Calculated properties

K3Bi3HfSe8 (space group R-3m), at 300 K
functional: r2SCAN+rVV10
cubic forces at classical thermal displacements percent of harmonic: 21
four phonon percent of heat carrying phonons scattering: 7
tunnelling percent of conductivity: 19

ordered Sr0.5Ca0.5SnTe2 (space group P2/m, #10), at 300 K
functional: r2SCAN+rVV10
cubic forces at classical thermal displacements percent of harmonic: 23
four phonon percent of heat carrying phonons scattering: 22
tunnelling percent of conductivity: 16

CsNaHfO3 (space group Cmcm, #63), at 600 K
functional: r²SCAN
cubic forces at classical thermal displacements percent of harmonic: 25
four phonon percent of heat carrying phonons scattering: 20
tunnelling percent of conductivity: 13

zinc hexafluorosilicate (space group R-3, #148), at 300 K
functional: r²SCAN
cubic forces at classical thermal displacements percent of harmonic: 14
four phonon percent of heat carrying phonons scattering: 12
tunnelling percent of conductivity: 5

BaYAgTe2Se (space group Cmcm, #63), at 300 K
functional: r2SCAN+rVV10
cubic forces at classical thermal displacements percent of harmonic: 21
four phonon percent of heat carrying phonons scattering: 9
tunnelling percent of conductivity: 7

SrB2S4 (space group Cccm), at 300 K
functional: r²SCAN
cubic forces at classical thermal displacements percent of harmonic: 16
four phonon percent of heat carrying phonons scattering: 6
tunnelling percent of conductivity: 2

CoCrF6 (space group P-1, #2), at 300 K
functional: r2SCAN+U
cubic forces at classical thermal displacements percent of harmonic: 19
four phonon percent of heat carrying phonons scattering: 8
tunnelling percent of conductivity: 5

ordered SrSe0.5S0.5 (space group R-3m, #166), at 300 K
functional: r2SCAN+rVV10
cubic forces at classical thermal displacements percent of harmonic: 17
four phonon percent of heat carrying phonons scattering: 10
tunnelling percent of conductivity: 1

NaLiNb2O4 (space group P-3m1), at 300 K
functional: r²SCAN
cubic forces at classical thermal displacements percent of harmonic: 12
four phonon percent of heat carrying phonons scattering: 12
tunnelling percent of conductivity: 1

aluminum selenite (space group P6_3/m, #176), at 300 K
functional: r²SCAN
cubic forces at classical thermal displacements percent of harmonic: 14
four phonon percent of heat carrying phonons scattering: 7
tunnelling percent of conductivity: 5

Ni9O10 (space group P-1, #2), at 600 K
functional: r2SCAN+U
cubic forces at classical thermal displacements percent of harmonic: 24
four phonon percent of heat carrying phonons scattering: 7

YZnAsO (space group R-3m, #166), at 300 K
functional: r²SCAN
cubic forces at classical thermal displacements percent of harmonic: 18
four phonon percent of heat carrying phonons scattering: 8
tunnelling percent of conductivity: 4

Cu2ZnSiTe2Se2 (space group C2, #5), at 300 K
functional: r²SCAN
cubic forces at classical thermal displacements percent of harmonic: 21
four phonon percent of heat carrying phonons scattering: 12
tunnelling percent of conductivity: 1

Nb5B6 (space group Cmmm, #65), at 600 K
functional: r²SCAN
cubic forces at classical thermal displacements percent of harmonic: 15
four phonon percent of heat carrying phonons scattering: 7
tunnelling percent of conductivity: 1

BaMn(BO3)2 (space group R-3, #148), at 600 K
functional: r2SCAN+U
cubic forces at classical thermal displacements percent of harmonic: 20
four phonon percent of heat carrying phonons scattering: 17
tunnelling percent of conductivity: 13

ZnMnInS4 (space group Imma, #74), at 300 K
functional: r²SCAN
cubic forces at classical thermal displacements percent of harmonic: 20
four phonon percent of heat carrying phonons scattering: 8
tunnelling percent of conductivity: 6

cesium nickel ferrocyanide (space group Fm-3m, #225), at 300 K
functional: r²SCAN
cubic forces at classical thermal displacements percent of harmonic: 16

BaMnP2S8 (space group P-3, #147), at 300 K
functional: r²SCAN
cubic forces at classical thermal displacements percent of harmonic: 18
four phonon percent of heat carrying phonons scattering: 9
tunnelling percent of conductivity: 18

Ca2Ag3RuO6 (space group C2/m, #12), at 300 K
functional: r²SCAN
cubic forces at classical thermal displacements percent of harmonic: 18
four phonon percent of heat carrying phonons scattering: 26
tunnelling percent of conductivity: 4

Sc3RhO6 (space group R-3, #148), at 300 K
functional: r²SCAN
cubic forces at classical thermal displacements percent of harmonic: 15
four phonon percent of heat carrying phonons scattering: 2
tunnelling percent of conductivity: 4

SrGaAlS4 (space group P4/nbm), at 300 K
functional: r²SCAN
cubic forces at classical thermal displacements percent of harmonic: 17
four phonon percent of heat carrying phonons scattering: 9
tunnelling percent of conductivity: 5

CdSiAsP (space group Cc, #9), at 300 K
functional: r²SCAN
cubic forces at classical thermal displacements percent of harmonic: 17
four phonon percent of heat carrying phonons scattering: 11
tunnelling percent of conductivity: 1

Hf3Ni4Sb2As2 (space group I-42m), at 300 K
functional: r²SCAN
cubic forces at classical thermal displacements percent of harmonic: 14
four phonon percent of heat carrying phonons scattering: 2
tunnelling percent of conductivity: 2

orthorhombic silicon disulfide (space group Ibam, #72), at 300 K
functional: r2SCAN+rVV10
cubic forces at classical thermal displacements percent of harmonic: 15
four phonon percent of heat carrying phonons scattering: 20
tunnelling percent of conductivity: 1

barium thiosilicate (space group Pnma, #62), at 300 K
functional: r2SCAN+rVV10
cubic forces at classical thermal displacements percent of harmonic: 18
four phonon percent of heat carrying phonons scattering: 19
tunnelling percent of conductivity: 38

La2SiO4Te (space group Pbcm, #57), at 600 K
functional: r²SCAN
cubic forces at classical thermal displacements percent of harmonic: 21
four phonon percent of heat carrying phonons scattering: 14
tunnelling percent of conductivity: 23

Bi2FeTiO6 (space group P1, #1), at 300 K
functional: r2SCAN+U
cubic forces at classical thermal displacements percent of harmonic: 16
four phonon percent of heat carrying phonons scattering: 16
tunnelling percent of conductivity: 28

Ag2AlBS4 (space group I-4), at 300 K
functional: r²SCAN
cubic forces at classical thermal displacements percent of harmonic: 18
four phonon percent of heat carrying phonons scattering: 28
tunnelling percent of conductivity: 15

NiV2Te2O10 (space group P-1, #2), at 600 K
functional: r2SCAN+U
cubic forces at classical thermal displacements percent of harmonic: 20
four phonon percent of heat carrying phonons scattering: 11
tunnelling percent of conductivity: 24

cobalt orthoborate kotoite, at 600 K
functional: r2SCAN+U
cubic forces at classical thermal displacements percent of harmonic: 20
four phonon percent of heat carrying phonons scattering: 10
tunnelling percent of conductivity: 17

CdInPS (space group R3m, #160), at 300 K
functional: r2SCAN+rVV10
cubic forces at classical thermal displacements percent of harmonic: 20
four phonon percent of heat carrying phonons scattering: 27
tunnelling percent of conductivity: 0.00

WTeO6 (space group R-3), at 600 K
functional: r²SCAN
cubic forces at classical thermal displacements percent of harmonic: 18
four phonon percent of heat carrying phonons scattering: 8
tunnelling percent of conductivity: 5